Calculated properties

When a (010) slab of Pt₂Cu₁₃ (P1̄) (10.7 Å thick) is calculated with r2SCAN, the workfunction is 4.6 eV.
When the (100) surface of HfFe4Al8 (I4/mmm) (ending in Al over Al and 4 Fe) is calculated with r2SCAN, the workfunction is 4.4 eV.
We ran r2SCAN on a (001) slab of CsZn₂P₂ (I4/mmm) and found that its workfunction is 1.8 eV.
We ran r2SCAN on a (112) slab of CeIr₂Ge₂ (P4/nmm) (top layer IrGe, then Ce₂Ir₂Ge₂) and found that its workfunction is 4.0 eV.
When a (110) slab of BaSrPdAg (F4̄3m) (16.2 Å thick) is calculated with r2SCAN, the workfunction is 2.2 eV.
We ran r2SCAN on a (001) slab of Ca₄PtAu (C2/c) (10.9 Å thick) and found that its workfunction is 2.9 eV.
When the (100) surface of HfAu4Zn (C2/m) (ending in Au over Au and HfZn) is calculated with r2SCAN, the workfunction is 5.0 eV.
When a (0001) slab of Co₄Si₇ (R3̄m) (spin polarization neglected) is calculated with r2SCAN, the workfunction is 5.2 eV.